Simulation summary

In the lab, LiCl (Fm-3m) shows a cohesive energy of 3.4 eV per atom. According to r2SCAN, rock-salt LiCl (space group Fm-3m) has an atomisation energy per atom of 3.51 eV atom⁻¹. According to r2SCAN, the Ta-Nb-W compound Ta₄NbW₄ (space group No. 139) has an atomic volume of 16.9 Å^3/atom.